hexagonal Al2La (P6/mmm); DFT (r2SCAN); unit cell volume: 77.07 Å³; number of atoms in the cell: 3; volume per atom: 25.69 Å³
monoclinic Al4CoCu2NiPt2 (Cm); DFT (r2SCAN); unit cell volume: 286.1 Å³; number of atoms in the cell: 20; volume per atom: 14.30 Å³
hexagonal Ni6Si4Ti (P-6m2); DFT (PBEsol); unit cell volume: 128.3 Å³; number of formula units Z: 1
triclinic AuKO8S2 (P-1); MACE-MPA-0 (machine-learned potential); unit cell volume (Z = 1): 193.2 Å³
tetragonal AsF5Na2 (I4mm); rSCAN; unit cell volume (16 atoms): 211.0 Å³
Cd2CrGe2 (Imm2); BLYP; unit cell volume: 244.1 Å³; number of atoms in the cell: 10
cubic NbRu2Ti (Fm-3m); DFT (r2SCAN); unit cell volume (Z = 4): 241.8 Å³
Ag (I4/mmm); SevenNet-l3i5 (machine-learned potential); unit cell volume (2 atoms): 36.46 Å³; volume per atom: 18.23 Å³
tetragonal GeSiW (I4mm); DFT (r2SCAN); unit cell volume: 85.32 Å³; number of formula units Z: 2; volume per atom: 14.22 Å³
WSeTe (P-3m1); PET-OMat-S+D3(BJ) (machine-learned potential); unit cell volume: 133.3 Å³; number of atoms in the cell: 6
monoclinic MoO48Sc11W12 (P2/m); r2SCAN+U; unit cell volume (Z = 1): 843.1 Å³
monoclinic Ba2BiGe2 (P2_1/m); DFT (r2SCAN); unit cell volume: 744.6 Å³; number of formula units Z: 4; volume per atom: 37.23 Å³
orthorhombic CdS2SeTeZn3 (Imm2); DFT (PBEsol); unit cell volume (32 atoms): 749.8 Å³
Ga16Te8Se31S (Cm); HSEsol; unit cell volume: 2874 Å³; number of atoms in the cell: 112
Zr3Ti2Si3 (P63/mcm); DFT (PBE); unit cell volume (16 atoms): 281.2 Å³
In4P3As (P3m1); hybrid DFT (HSE06); unit cell volume: 210.9 Å³; number of formula units Z: 1
Heusler GeMnPd2; r2SCAN+rVV10; unit cell volume: 233.8 Å³; number of atoms in the cell: 16
tetragonal Ag8Ge (I4/mmm); mBEEF; unit cell volume: 313.0 Å³; number of formula units Z: 2
orthorhombic Al2N6Sc3Y (Pmm2); DFT (PBEsol); unit cell volume: 130.7 Å³; number of formula units Z: 1
hexagonal C3HfSi2 (P6_3mc); DFT (PBE); unit cell volume: 148.3 Å³; number of atoms in the cell: 12
orthorhombic K2O3Pb (Cmc2_1); SevenNet-0 (machine-learned potential); unit cell volume: 468.2 Å³; number of atoms in the cell: 24
KInCl4 (I-4); DFT (PBEsol); unit cell volume: 390.3 Å³; number of atoms in the cell: 12
monoclinic Cu27Se16 (P2); DFT (r2SCAN); unit cell volume: 728.0 Å³; number of atoms in the cell: 43
Y3Co7Zn2 (R-3m); DFT (r2SCAN); unit cell volume (hexagonal axes): 545.8 Å³; number of atoms in the cell: 36